DFT results

Cd5S3Se2 (I-4m2, tetragonal) | PET-OMat-S (machine-learned potential) | unit-cell volume 551.9 Å³ | number of formula units Z 2 | volume per atom 27.60 Å³
Mg3TaIr4 (Im-3m, cubic) | DFT-r2SCAN | unit-cell volume (Z = 2) 239.2 Å³